First-principles data

Q: What does PET-OMat-S (machine-learned potential) give for GaCdAgTe₂Se (Cc)?
A: The unit cell volume (Z = 4) is 748.6 Å³.

Q: What does r2SCAN+rVV10 give for PbS (P63/mmc)?
A: The cell volume (4 atoms) is 104.6 Å³.